{"compound": "Bi₂PoSe₂", "space_group": "No. 166", "method": "HSE06 with spin-orbit coupling", "band gap by HSE06 with spin-orbit coupling [eV]": 0.02, "topological band gap by HSE06 [eV]": 0.00}